DFT results

1. InAlS3 in Cmc21: r2SCAN+rVV10 and r2SCAN stiffness coefficient c44 4.7 GPa, stiffness coefficient c55 31.2 GPa, stiffness coefficient c66 14.8 GPa
2. AgNI in P2_1/c: r2SCAN+rVV10 average Ag Bader charge 0.32 e, average N Bader charge -0.02 e, average I Bader charge -0.30 e
3. NiAs-type IrSn: DFT-r2SCAN abs. cross section per particle volume (small sphere in water, 400–700 nm) 20 μm²/μm³, abs. cross section per particle volume (small sphere in water, 700–1350 nm) 6.6 μm²/μm³
4. Ta3Mn4Al intermetallic in P4/mmm: DFT-r2SCAN ε′(633 nm) 7.6, imaginary part of the relative permittivity at 633 nm 29
5. lanthanum fluoride selenide in Pnma: r2SCAN+rVV10 average on-site harmonic force constant for lanthanum 144 N/m, average on-site harmonic force constant for selenium 82 N/m, average on-site harmonic force constant for fluorine 80 N/m
6. AgCoScCl6 in P-31c: DFT-HSE06 max abs(m) in Co atomic spheres 2.69 μB
7. amorphous Sc46Al33La21 oxide: r2SCAN+rVV10 (remark: a learned potential made the glass) volumetric mass density 4.31 g cm⁻³
8. monolayer MoSi2N4 on Ti2CCl2: r2SCAN+rVV10 with HSE06 band edges (remark: this method failed a lab check: a barrier's change between two contacts, against spectra) Schottky barrier Φn 1.355 eV, Schottky barrier Φp 1.022 eV
9. C14H8N2O4 in Pc: r2SCAN+rVV10 K0 13 GPa
10. strontium metaphosphate in P2_1/c, free carriers (electrons): r2SCAN + SOC thermopower at 900 K for a doping level of 1e+18 cm⁻³ -553 μV/K, thermopower at 900 K for a doping level of 1e+19 cm⁻³ -356 μV/K, thermopower at 900 K for a doping level of 1e+20 cm⁻³ -173 μV/K
11. yttrium rhodium copper germanide (Y2Rh3CuGe4) in P-4m2: DFT-r2SCAN Ge 4s electron count per atom (filled states) 1.4, germanium 4s band centre (filled states only, Fermi level at zero) -9.31 eV, Ge 4p electron count per atom (filled states) 2.9, germanium 4p band centre (filled states only, Fermi level at zero) -3.56 eV
12. In2Ga3Bi intermetallic in C2/m: DFT-r2SCAN worst-axis ρ0λ 32.1 ×10⁻¹⁶ Ω m²